* NaMgPdAgSb₂ in Pmm2: r2SCAN+rVV10 contrast of the reflectance between polarisations at 633 nm 14 points, redness a* less yellowness b* 59
* NaWN2 in P63/mmc: r²SCAN contrast of the reflectance between polarisations at 633 nm 12 points
* Ba₅Bi₆O₁₈ in P321: r²SCAN contrast of the reflectance between polarisations at 633 nm 0 points, mean ε2 of the transitions between bands from 800 to 2500 nm 0.6, mean absorption of a small sphere in water from 700 to 1350 nm 35.8 μm² per μm³, mean absorption of a small sphere in water from 400 to 700 nm 8.5 μm² per μm³